Crystal; Symmetry; Functional; Remark; Result
SmCo2Ge2; I4/mmm; r2SCAN meta-GGA; -; "unit cell volume 162.6 Å³; number of formula units Z 2; volume per atom 16.26 Å³"
Hg2Cd2SeSTe2; Pmm2; DFT-LDA; -; "unit cell volume (16 atoms) 473.3 Å³; volume per atom 29.58 Å³"
Cu₂AgPS₄; Pmn2₁; DFT-LDA; -; "unit cell volume 281.9 Å³; number of atoms in the cell 16"
Sn₂Cd₂Sr; I4/mmm; MACE-MPA-0 (machine-learned potential); -; "unit cell volume (10 atoms) 289.1 Å³; volume per atom 28.91 Å³"
VMoS2TeSe; Pm; rev-vdW-DF2; -; "unit cell volume 240.9 Å³; number of atoms in the cell 12"
Bi₂PbSe₄; R-3m; HSE06+D3; -; "unit cell volume (hexagonal axes) 577.1 Å³; number of formula units Z 3; volume per atom 27.48 Å³"
SnZnNa₂S₄; I-42m; vdW-DF-cx; -; unit cell volume (Z = 2) 397.0 Å³
PbSrBr₄; C2/m; rVV10; -; "unit cell volume 430.6 Å³; number of atoms in the cell 12; volume per atom 35.89 Å³"
Ag₃TlSe₂; C2/m; r2SCAN meta-GGA; -; "unit cell volume (24 atoms) 574.6 Å³; volume per atom 23.94 Å³"
BaPbTeO6; P312; r2SCAN meta-GGA; -; unit cell volume (Z = 1) 149.8 Å³
trigonal Cs₃Sb₂Cl₉; P-3m1; PBE+D4; -; unit cell volume (Z = 1) 474.4 Å³
CaPb3Se4; Pm-3m; vdW-DF-C09; -; "unit cell volume 226.3 Å³; number of atoms in the cell 8"
CuMg2(PO4)2; P-1; r2SCAN meta-GGA; -; "unit cell volume 143.4 Å³; number of formula units Z 1"
CdPtBa; P4/nmm; r²SCAN+rVV10; -; unit cell volume (Z = 2) 160.1 Å³
Sc₂CI; P6₃/mmc; r²SCAN+rVV10; -; "unit cell volume 149.0 Å³; number of formula units Z 2"
dolomite MgCaC₂O₆; -; DFT (PBEsol); -; "unit cell volume (hexagonal axes) 318.7 Å³; number of atoms in the cell 30; volume per atom 10.62 Å³"
Zn₂LaMg₂; Fmmm; HSE06 hybrid DFT; -; unit cell volume (Z = 4) 469.1 Å³
NbTe₅; Cmcm; vdW-DF-cx; -; "unit cell volume 719.5 Å³; number of formula units Z 4; volume per atom 29.98 Å³"
Hf2Nb5; R-3m; HSE06 hybrid DFT; -; "unit cell volume (hexagonal axes) 400.6 Å³; number of formula units Z 3"
Fr2AsOF5; I4mm; r²SCAN+D3(BJ); -; "unit cell volume 384.9 Å³; number of atoms in the cell 18"
MnPrGe; P4/nmm; r2SCAN meta-GGA; doubtful; "unit cell volume 135.9 Å³; number of formula units Z 2"
IrPdSi2; Pmn21; SevenNet-0 (machine-learned potential); doubtful: it relaxed to a cell whose proportions differ from the given one's by over 8%; unit cell volume (8 atoms) 117.8 Å³
AlBiSCl₄; I-4; r²SCAN+rVV10; -; "unit cell volume 1529 Å³; number of formula units Z 8"
AlAsTe; Pnma; vdW-DF3-opt2; -; "unit cell volume 328.7 Å³; number of formula units Z 4"